DFT results

[r2SCAN] BaF3 (space group P21/m): V/N = 15.4 Å³ per atom